First-principles data

GGA-PBEsol predicts that Pb4SSe2Te (P4mm, #99) has a unit cell volume (8 atoms) of 234.3 Å³.